DFT results

formula & symmetry & method & distance to the convex hull [meV per atom] & cohesive energy per atom [eV atom⁻¹] & calculated density [g/cm³] \\
\hline
ZnInRhO4 & Imma & r2SCAN meta-GGA & 30 & 4.39 & 6.96 \\